First-principles data

Formula & Symmetry & Method & Remark & Result \\
\hline
lithium thallium neptunium selenide Li$_2$Tl$_3$NpSe$_6$ & C2/m & r2SCAN+rVV10 & - & energy above hull 108 meV/atom; cohesive energy 3.47 eV/atom; states at Fermi level 0.33 per eV per atom; unenhanced Sommerfeld coefficient 9.2 mJ/(mol K²); density 7.34 g/cm³; formation energy with spin-orbit coupling -0.831 eV/atom \\
NdPdSn intermetallic & Pnma & r²SCAN & 4f levels left out & energy above hull 0.0 meV/atom; states at Fermi level 0.62 per eV per atom; unenhanced Sommerfeld coefficient 4.35 mJ/(mol K²); density 8.70 g/cm³; formation energy with spin-orbit coupling -0.963 eV/atom \\
Cu5Te2S2 & C2/m & r²SCAN & - & energy above hull 43 meV/atom; cohesive energy 3.47 eV/atom; states at Fermi level 0.41 per eV per atom; unenhanced Sommerfeld coefficient 8.64 mJ/(mol K²); density 6.02 g/cm³; formation energy with spin-orbit coupling -0.145 eV/atom \\
BaSrPt intermetallic & C2/m & r2SCAN+rVV10 & - & energy above hull 32 meV/atom; cohesive energy 4.07 eV/atom; states at Fermi level 0.37 per eV per atom; unenhanced Sommerfeld coefficient 2.64 mJ/(mol K²); density 5.63 g/cm³; formation energy with spin-orbit coupling -0.587 eV/atom \\
LaY3Pd4 & Pm & r²SCAN & - & energy above hull 9 meV/atom; cohesive energy 4.98 eV/atom; states at Fermi level 0.66 per eV per atom; unenhanced Sommerfeld coefficient 12.40 mJ/(mol K²); density 7.49 g/cm³ \\
BaMgIn$_2$Ga intermetallic & I$\bar{4}$m2 & r²SCAN & - & energy above hull 56 meV/atom; cohesive energy 2.72 eV/atom; states at Fermi level 0.34 per eV per atom; unenhanced Sommerfeld coefficient 4.05 mJ/(mol K²); density 5.50 g/cm³ \\
yttrium nickel selenide Y$_4$NiSe$_3$ & Cmmm & r²SCAN & - & energy above hull 45 meV/atom; cohesive energy 5.20 eV/atom; states at Fermi level 0.50 per eV per atom; unenhanced Sommerfeld coefficient 9.44 mJ/(mol K²); density 5.68 g/cm³ \\
Sr2PdPtBi4 & Amm2 & r2SCAN+rVV10 & - & energy above hull 57 meV/atom; cohesive energy 3.71 eV/atom; states at Fermi level 0.35 per eV per atom; unenhanced Sommerfeld coefficient 6.48 mJ/(mol K²); density 9.31 g/cm³; formation energy with spin-orbit coupling -0.585 eV/atom \\